According to r2SCAN+rVV10, Ba2SiTe4 in Pnma has a band centre from the valence band top (filled shells, Te 5p) of -1.93 eV.